First-principles data

formula; symmetry; method; overall share of the valence edge's spins on one axis in r2SCAN [%]; spin splitting at the conduction edge in r2SCAN [meV]; linear coefficient of the conduction edge's spin splitting in r2SCAN [eV Å]; share of Rashba's pattern in the conduction edge's spins in r2SCAN [%]; valley splitting of the valence edge in r2SCAN [meV]
ZnBe2Se3; Cc; r2SCAN with spin-orbit coupling; 51; 0.000; 0.02; 0.00; 0.000